Computed values

zinc-blende CdSe (space group F-43m) by DFT (PBE) -> cell volume V 236.5 Å³, number of formula units Z 4